{"formula": "HgAs2", "sg": "P-3m1", "xc": "r2SCAN+D4", "smallest vertical energy distance from the hole band to the next band near the VB edge [eV]": 0.78, "effective hole mass mh* along the direction of smallest mass [m0]": 0.10, "highest hole effective mass in any crystal direction [m0]": 3.05, "separation ΔE between the top valence band and the next lower band at the hole band edge [eV]": 0.88}
{"formula": "1T-PtS2", "sg": "P-3m1", "xc": "r2SCAN+D4", "smallest vertical energy distance from the hole band to the next band near the VB edge [eV]": 0.86, "effective hole mass mh* along the direction of smallest mass [m0]": 0.78, "highest hole effective mass in any crystal direction [m0]": 0.84, "separation ΔE between the top valence band and the next lower band at the hole band edge [eV]": 0.96}